Computed values

According to CCSD(T) embedded in RPA+, beryllium interstitial migration in SiO2 (α-quartz, 2+ charge state) (remark: this method missed its lab check) has an E_mig for diffusion along [0 0 1] of 0.50 eV.